WC gives ZrTe [P-6m2] (-0.75% uniaxial strain along [11-20]) a frequency of the lowest Γ-point optical mode (negative values denote imaginary frequencies) of 201.3 cm⁻¹.